Computed values

Task: estimate the r²SCAN+rVV10 result for trigonal TiCu₄As₂P₂ [P3̄m1].
Answer: conventional cell volume 282.4 Å³, number of formula units Z 2 and volume per atom 15.69 Å³

Task: estimate the r²SCAN+rVV10 result for NaCuTe [F-43m].
Answer: conventional cell volume 254.5 Å³ and number of atoms in the cell 12

Task: estimate the r²SCAN+U result for rhombohedral Ca₄Fe₁₄O₂₅ (calcium iron oxide) [R32].
Answer: conventional cell volume (hexagonal axes) 1487 Å³ and number of formula units Z 3

Q: What does r²SCAN give for rhombohedral ordered In₀.₆Ga₀.₄As₀.₂P₀.₈ [R3m]?
A: The conventional cell volume (hexagonal axes) is 721.6 Å³ and the number of atoms in the cell is 30.

Task: estimate the r²SCAN+D4 result for triclinic C₆Al₂Cl₁₀N₂S₄ [P1̄].
Answer: conventional cell volume 527.9 Å³, number of atoms in the cell 24 and volume per atom 21.99 Å³

Task: estimate the HSE06 result for orthorhombic ordered Mg₀.₅Zn₀.₅O [Pmc2₁].
Answer: conventional cell volume 94.96 Å³ and number of atoms in the cell 8

Q: What does GFN1-xTB (tight binding) give for AlB7As8 [Imm2] (remark: doubtful: it relaxed to a cell whose proportions differ from the given one's by over 8%)?
A: The conventional cell volume (Z = 2) is 512.1 Å³.

Task: estimate the r²SCAN+U result for Sr16Cr7TiSb8O48 [I4/m].
Answer: conventional cell volume 1974 Å³ and number of formula units Z 2

Q: What does PBEsol give for IrSbP [P21/c]?
A: The conventional cell volume (12 atoms) is 220.8 Å³.

Q: What does MACE-MPA-0 (machine-learned potential) give for monoclinic GeSn₂N₄ [P2₁/m]?
A: The conventional cell volume is 217.3 Å³ and the number of atoms in the cell is 14.

Task: estimate the PBEsol result for monoclinic Y₆C₂NO₃ [C2/m].
Answer: conventional cell volume 348.6 Å³ and number of atoms in the cell 24

Task: estimate the r²SCAN result for CsBe4P3 [P4/mmm].
Answer: conventional cell volume 137.0 Å³ and number of formula units Z 1